DFT results

## In₃Sn₂Sr₂ (space group C2/m)
r2SCAN results
energy above hull: 43 meV/atom
cohesive energy: 2.98 eV/atom
states at Fermi level: 0.28 per eV per atom
unenhanced Sommerfeld coefficient: 4.62 mJ/(mol K²)
density: 5.98 g/cm³
formation energy with spin-orbit coupling: -0.509 eV/atom

## GaIrU (space group P6̄2m)
r2SCAN results
energy above hull: 0.0 meV/atom
cohesive energy: 5.90 eV/atom
states at Fermi level: 0.53 per eV per atom
unenhanced Sommerfeld coefficient: 3.72 mJ/(mol K²)
density: 14.62 g/cm³
formation energy with spin-orbit coupling: -0.787 eV/atom
expt.: Sommerfeld coefficient 41.1 mJ/(mol K²) (Fe2P type)